Crystal & Space group & Theory & Result \\
\hline
KNaHfCl6 (potassium sodium hafnium chloride) & P-31c, No. 163 & r²SCAN+rVV10 & Vzz(K) -0.02 ×10²¹ V/m²; K quadrupolar asymmetry parameter ηQ 0.00; magnitude of the K quadrupole coupling constant 0.029 MHz; highest ν_NQR(K) 0.015 MHz; Vzz(Na) 0.22 ×10²¹ V/m²; Na quadrupolar asymmetry parameter ηQ 0.00 \\
NaCoPuCl6 (sodium cobalt plutonium chloride) & P-31c, No. 163 & r²SCAN+U & Vzz(Na) -0.047 ×10²¹ V/m²; Na quadrupolar asymmetry parameter ηQ 0.44; magnitude of the Na quadrupole coupling constant 0.119 MHz; highest ν_NQR(Na) 0.061 MHz; Vzz(Co) 7.99 ×10²¹ V/m²; Co quadrupolar asymmetry parameter ηQ 0.05 \\
tin(II) carbonate (SnCO3) & Pnma, No. 62 & r²SCAN+rVV10 & Vzz(Sn) -19.9 ×10²¹ V/m²; Sn quadrupolar asymmetry parameter ηQ 0.25; Vzz(C) 2.78 ×10²¹ V/m²; C quadrupolar asymmetry parameter ηQ 0.21 \\
Cl4 I2 Nb1 Rb2 & Fmmm, No. 69 & r²SCAN+rVV10 & Vzz(Rb) 1.76 ×10²¹ V/m²; Rb quadrupolar asymmetry parameter ηQ 0.44; magnitude of the Rb quadrupole coupling constant 5.67 MHz; highest ν_NQR(Rb) 2.93 MHz; Vzz(Nb) -7.45 ×10²¹ V/m²; Nb quadrupolar asymmetry parameter ηQ 0.97 \\
Ti-Ni-Ga compound Ti3Ni2Ga3 & P-62m, No. 189 & r²SCAN & Vzz(Ti) 2.86 ×10²¹ V/m²; Ti quadrupolar asymmetry parameter ηQ 0.39; magnitude of the Ti quadrupole coupling constant 17.1 MHz; highest ν_NQR(Ti) 3.61 MHz; Vzz(Ni) 1.43 ×10²¹ V/m²; Ni quadrupolar asymmetry parameter ηQ 0.00 \\
V-Fe-Sn compound VFe6Sn & P4/mmm, No. 123 & r²SCAN & Vzz(V) 0.52 ×10²¹ V/m²; V quadrupolar asymmetry parameter ηQ 0.00; magnitude of the V quadrupole coupling constant 0.654 MHz; highest ν_NQR(V) 0.140 MHz; Vzz(Sn) 1.16 ×10²¹ V/m²; Sn quadrupolar asymmetry parameter ηQ 0.00 \\
Sr-Ca-Ni-Sn compound SrCaNi4Sn2 & P-6m2, No. 187 & r²SCAN & Vzz(Sr) -8.64 ×10²¹ V/m²; Sr quadrupolar asymmetry parameter ηQ 0.00; magnitude of the Sr quadrupole coupling constant 63.7 MHz; highest ν_NQR(Sr) 10.6 MHz; Vzz(Ca) -3.56 ×10²¹ V/m²; Ca quadrupolar asymmetry parameter ηQ 0.00 \\
TlCuScSe3 (thallium copper scandium selenide) & P21/m, No. 11 & r²SCAN+rVV10 & Vzz(Tl) -3.89 ×10²¹ V/m²; Tl quadrupolar asymmetry parameter ηQ 0.85; Vzz(Cu) -3.84 ×10²¹ V/m²; Cu quadrupolar asymmetry parameter ηQ 0.71; magnitude of the Cu quadrupole coupling constant 20.4 MHz; highest ν_NQR(Cu) 11.1 MHz \\
Mo-Pd-Pt compound MoPdPt & Pmmn, No. 59 & r²SCAN & Vzz(Mo) 2.21 ×10²¹ V/m²; magnitude of the Mo quadrupole coupling constant 1.18 MHz; highest ν_NQR(Mo) 0.351 MHz; Vzz(Pd) -3.36 ×10²¹ V/m²; Pd quadrupolar asymmetry parameter ηQ 0.58 \\
EuTiF6 (europium titanium fluoride) & Fm-3m, No. 225 & r²SCAN & Vzz(Eu) 0.00 ×10²¹ V/m²; Vzz(Ti) 0.00 ×10²¹ V/m²; Vzz(F) 5.84 ×10²¹ V/m²; F quadrupolar asymmetry parameter ηQ 0.00 \\
Mn2ZnN (manganese zinc nitride) & Cmcm, No. 63 & r²SCAN & Vzz(Mn) 1.72 ×10²¹ V/m²; Mn quadrupolar asymmetry parameter ηQ 0.45; magnitude of the Mn quadrupole coupling constant 13.8 MHz; highest ν_NQR(Mn) 3.98 MHz; Vzz(Zn) -4.96 ×10²¹ V/m²; Zn quadrupolar asymmetry parameter ηQ 0.03 \\
HfTi2Ni4As4 (hafnium titanium nickel arsenide) & Pm, No. 6 & r²SCAN & Vzz(Hf) -8.92 ×10²¹ V/m²; Hf quadrupolar asymmetry parameter ηQ 0.06; magnitude of the Hf quadrupole coupling constant 727 MHz; highest ν_NQR(Hf) 156 MHz \\
K2RhS2 (potassium rhodium sulfide) & Immm, No. 71 & r²SCAN & Vzz(S) -2.61 ×10²¹ V/m²; S quadrupolar asymmetry parameter ηQ 0.37; magnitude of the S quadrupole coupling constant 4.38 MHz; highest ν_NQR(S) 2.24 MHz \\
Ga2 S1 Se2 & Cc, No. 9 & r²SCAN & Vzz(S) -14.5 ×10²¹ V/m²; S quadrupolar asymmetry parameter ηQ 0.60; magnitude of the S quadrupole coupling constant 24.3 MHz; highest ν_NQR(S) 12.8 MHz \\
KAcSe4 (potassium actinium selenide) & P4/nbm, No. 125 & r²SCAN+rVV10 & Vzz(Se) 56.8 ×10²¹ V/m²; Se quadrupolar asymmetry parameter ηQ 0.03 \\
Ca-Mn-Al compound CaMn2Al10 & Cmcm, No. 63 & r²SCAN & Vzz(Ca) 0.24 ×10²¹ V/m²; Ca quadrupolar asymmetry parameter ηQ 0.01; magnitude of the Ca quadrupole coupling constant 0.233 MHz; highest ν_NQR(Ca) 0.050 MHz; Vzz(Mn) 1.19 ×10²¹ V/m²; Mn quadrupolar asymmetry parameter ηQ 0.79 \\
Ca-Cu-Zn compound Ca2Cu5Zn4 & Fmmm, No. 69 & r²SCAN & Vzz(Ca) 2.25 ×10²¹ V/m²; Ca quadrupolar asymmetry parameter ηQ 0.39; magnitude of the Ca quadrupole coupling constant 2.22 MHz; highest ν_NQR(Ca) 0.469 MHz; Vzz(Zn) -4.62 ×10²¹ V/m²; Zn quadrupolar asymmetry parameter ηQ 0.35 \\
SLAO (SrLaAlO4) & I4mm, No. 107 & r²SCAN & Vzz(Sr) -2.96 ×10²¹ V/m²; Sr quadrupolar asymmetry parameter ηQ 0.00; magnitude of the Sr quadrupole coupling constant 21.9 MHz; highest ν_NQR(Sr) 3.64 MHz; Vzz(La) -10.0 ×10²¹ V/m²; La quadrupolar asymmetry parameter ηQ 0.00 \\
Mn-Ni-Zn compound Mn2Ni9Zn & P4/mmm, No. 123 & r²SCAN & Vzz(Mn) -0.13 ×10²¹ V/m²; Mn quadrupolar asymmetry parameter ηQ 0.00; magnitude of the Mn quadrupole coupling constant 1.01 MHz; highest ν_NQR(Mn) 0.302 MHz; Vzz(Zn) 0.25 ×10²¹ V/m²; Zn quadrupolar asymmetry parameter ηQ 0.00 \\
Gd2AgSi3 (gadolinium silver silicide) & Imm2, No. 44 & r²SCAN & Vzz(Ag) 8.04 ×10²¹ V/m²; Ag quadrupolar asymmetry parameter ηQ 0.31 \\
TiTa3In2C2 (titanium tantalum indium carbide) & P3m1, No. 156 & r²SCAN & Vzz(Ti) 2.14 ×10²¹ V/m²; Ti quadrupolar asymmetry parameter ηQ 0.00; magnitude of the Ti quadrupole coupling constant 12.8 MHz; highest ν_NQR(Ti) 2.74 MHz \\
PrNi2Ge2 (praseodymium nickel germanide) & I4/mmm, No. 139 & r²SCAN & Vzz(Ni) 0.52 ×10²¹ V/m²; Ni quadrupolar asymmetry parameter ηQ 0.00; magnitude of the Ni quadrupole coupling constant 2.03 MHz; highest ν_NQR(Ni) 1.01 MHz; Vzz(Ge) 9.28 ×10²¹ V/m²; Ge quadrupolar asymmetry parameter ηQ 0.00 \\
MgNi2RuC (magnesium nickel ruthenium carbide) & P4/mmm, No. 123 & r²SCAN & Vzz(Mg) 1.26 ×10²¹ V/m²; Mg quadrupolar asymmetry parameter ηQ 0.00; magnitude of the Mg quadrupole coupling constant 6.07 MHz; highest ν_NQR(Mg) 1.82 MHz; Vzz(Ni) 4.65 ×10²¹ V/m²; Ni quadrupolar asymmetry parameter ηQ 0.57 \\
KNa5Te3 (potassium sodium telluride) & Cmcm, No. 63 & r²SCAN+rVV10 & Vzz(K) 1.54 ×10²¹ V/m²; K quadrupolar asymmetry parameter ηQ 0.11; magnitude of the K quadrupole coupling constant 2.24 MHz; highest ν_NQR(K) 1.12 MHz \\